Simulation summary

PdAgF6 (space group Cc) was studied in DFT-r2SCAN, where its total magnetic moment per atom equals 0.12 μB per atom. Within DFT-PBEsol, Mo2AsS2 (space group P21/m) (remark: without LO-TO splitting) is found to have a highest-frequency Γ mode without LO–TO splitting of 446 cm-1. Within BLYP, SnSi6C (space group P-42m) (+2.4% biaxial strain parallel to (001)) is found to have a calculated energy gap of 0.00 eV. Within r²SCAN+U, Rb2NiO2 (space group I4/mmm) is found to have an E_hull of 0.0 meV per atom and a ρ_calc of 3.85 g/cm^3. In3PtPd2Mg3 (space group P-62m) was studied in DFT-r2SCAN, where its energy width ΔE of the hyperbolic window equals 0.00 eV and its average imaginary part of the interband relative permittivity (800–2500 nm) equals 48. Within r²SCAN+U, Ba2Ta3WO12 (space group R-3m) is found to have an average QTAIM charge of Ba of 1.68 e, an average QTAIM charge of Ta of 3.06 e, an average QTAIM charge of W of 2.96 e and an average QTAIM charge of O of -1.29 e. PuCaBr4 (space group C2/m) was studied in DFT-HSE06, where its calculated energy gap equals 1.07 eV. Within DFT-r2SCAN, AuMnSe2 (space group R-3m) is found to have a density of states at the Fermi level of 0.27 per eV per atom. Within DFT-r2SCAN, Li3N2H4I (space group Cmc2_1) is found to have a volume per atom of 12.6 Å³ per atom. Within r²SCAN+rVV10, CdHgSe2 (space group P-4m2) is found to have a volume per atom of 28.7 Å³ per atom. Within r²SCAN+rVV10, selenium monoxide (space group Fmm2) is found to have an E_form of -0.24 eV per atom. Within DFT-r2SCAN, Pt3Gd7 (space group P6_3mc) is found to have an E_form of -0.85 eV per atom. Within DFT-r2SCAN, LaCuAl (space group P21/c) is found to have a C_abs/V of a small sphere in water (400–700 nm) of 18 μm²/μm³ and a C_abs/V of a small sphere in water (700–1350 nm) of 5.7 μm²/μm³. Within DFT-HSE06, TiAg2BaS4 (0 1 0) (space group I222) (top layer 2 S, then BaAg2Ti, from the bulk band edges) is found to have an E_vac − E_VBM of 5.49 eV. Within DFT-r2SCAN, AlSr2O4 (space group I4/mmm) is found to have a magnitude of the Al quadrupole coupling constant of 1.38 MHz and a highest ν_NQR(Al) of 0.413 MHz. Within DFT-r2SCAN, Ag2TlCsF6 (space group R3) is found to have an E_hull of 60 meV per atom, an E_coh of 3.24 eV per atom, a ρ_calc of 5.95 g/cm^3 and an energy of formation including the spin-orbit interaction of -1.847 eV per atom.